DFT results

Sr3B6O11F2 in P21 by DFT-r2SCAN → static dielectric constant ε0 8.0